DFT results

compound, symmetry, functional, remark, result
Fe4RuMo10, Amm2, GGA-PBE, -, volume of the conventional unit cell 861.0 Å³; number of atoms in the cell 60
AlCuHf7, Cmmm, r2SCAN meta-GGA, -, volume of the conventional unit cell (Z = 4) 727.6 Å³; volume per atom 20.21 Å³
V5Se8, P-1, GGA-PBEsol, -, volume of the conventional unit cell 463.8 Å³; number of formula units Z 2
Ba2GeO4, I4/mmm, rigid-ion Morse (force field), -, volume of the conventional unit cell 204.9 Å³; number of formula units Z 2
WMo2, Fmmm, GGA-PBEsol, -, volume of the conventional unit cell 185.7 Å³; number of atoms in the cell 12
AgCl3, P-6m2, GGA-PBE, -, volume of the conventional unit cell (Z = 1) 138.4 Å³
VSnO4, I41md, r2SCAN meta-GGA, -, volume of the conventional unit cell 262.8 Å³; number of formula units Z 4
Zn2CdCaO4, Amm2, BLYP+D3, -, volume of the conventional unit cell 246.5 Å³; number of formula units Z 2; volume per atom 15.40 Å³
NaI, Fm-3m, PBEsol+D3, -, volume of the conventional unit cell 250.6 Å³; number of formula units Z 4; volume per atom 31.32 Å³
TiZrPb2O6, P4mm, MACE-MPA-0+D3(BJ) (machine-learned potential), -, volume of the conventional unit cell (10 atoms) 139.8 Å³
In3Ga5N5As3, Pmm2, GGA-PBEsol, -, volume of the conventional unit cell 265.1 Å³; number of formula units Z 1
LiAg2FeF6, P21/c, PBE+U, -, volume of the conventional unit cell 252.6 Å³; number of formula units Z 2
WTiCrN3, P3m1, r2SCAN meta-GGA, -, volume of the conventional unit cell 55.95 Å³; number of atoms in the cell 6
HgZnBr4, I-4, r²SCAN+rVV10, -, volume of the conventional unit cell 368.6 Å³; number of formula units Z 2
NiCuHf2, Amm2, DFT-LDA, -, volume of the conventional unit cell 124.7 Å³; number of formula units Z 2
BiI3-type VBr3, -, r²SCAN+rVV10, -, volume of the conventional unit cell (hexagonal axes) 655.2 Å³; number of formula units Z 6; volume per atom 27.30 Å³
PtB, P63/mmc, r2SCAN meta-GGA, -, volume of the conventional unit cell (Z = 2) 44.00 Å³; volume per atom 11.00 Å³
Y4CS2, Cmmm, SevenNet-l3i5 (machine-learned potential), -, volume of the conventional unit cell (Z = 2) 328.8 Å³; volume per atom 23.49 Å³
CrTlF3, Pm-3m, GGA-PBEsol, -, volume of the conventional unit cell 72.14 Å³; number of formula units Z 1; volume per atom 14.43 Å³
Th3P4-type La3Te4, -, r²SCAN+rVV10, -, volume of the conventional unit cell (Z = 4) 900.8 Å³
NbGeSb, Pnma, r2SCAN meta-GGA, -, volume of the conventional unit cell 230.6 Å³; number of formula units Z 4
NbTaCs6Te8, P-43m, r2SCAN meta-GGA, -, volume of the conventional unit cell 788.2 Å³; number of atoms in the cell 16
NiAs-type NbS, P63/mmc, HSE06 hybrid DFT, -, volume of the conventional unit cell 61.03 Å³; number of atoms in the cell 4
cubic ZrBaO3, Pm-3m, MS2, -, volume of the conventional unit cell (5 atoms) 74.02 Å³; volume per atom 14.80 Å³
PbVN2F2, Pm, GGA-PBEsol, -, volume of the conventional unit cell (6 atoms) 83.25 Å³
SrTl2F4, I4/mmm, HSE06 hybrid DFT, -, volume of the conventional unit cell (14 atoms) 309.7 Å³; volume per atom 22.12 Å³
Ag4RuCuSc4, Cmmm, r2SCAN meta-GGA, -, volume of the conventional unit cell (20 atoms) 356.2 Å³
BiInNi2, P4mm, optPBE-vdW, -, volume of the conventional unit cell 74.69 Å³; number of atoms in the cell 4
PtCrTi2, Ama2, MACE-MPA-0 (machine-learned potential), not the ground state, volume of the conventional unit cell 241.8 Å³; number of atoms in the cell 16
LiK2Sb, R3m, GGA-PBEsol, -, "volume of the conventional unit cell (hexagonal axes, 12 atoms) 395.6 Å³"
ZnMgTe2, Cm, PET-OMat-S (machine-learned potential), -, volume of the conventional unit cell (8 atoms) 256.3 Å³
Sn3Si7, I-4m2, GGA-PBEsol, -, volume of the conventional unit cell 475.3 Å³; number of atoms in the cell 20